Within r2SCAN+D3(BJ), GeSn3S6Te2 (P3m1) is found to have a lattice constant a of 3.693 Å, a lattice constant c of 24.64 Å, a density of 4.998 g/cm³, a mean distance to the nearest neighbour of 2.609 Å, a shortest distance from Ge to its first shell of neighbours of 2.496 Å and a longest distance from Ge to its first shell of neighbours of 2.496 Å.